First-principles data

Crystal, Symmetry, Theory, E above hull [meV per atom], E_coh [eV atom⁻¹], Density [g/cm³], E_form (SOC) [eV atom⁻¹]
Na3La2AcSe6, "C2/m, #12", r²SCAN+rVV10, 2, 4.67, 5.05, -2.006
AcBrF2, Cmcm, r2SCAN meta-GGA, 22, 5.50, 6.49, -3.839
GeIrTe, P21/c, r2SCAN meta-GGA, 0.0, 4.88, 10.72, -0.432
MgNbIrZn, "F-43m, #216", r2SCAN meta-GGA, 50, 4.58, 9.97, -0.395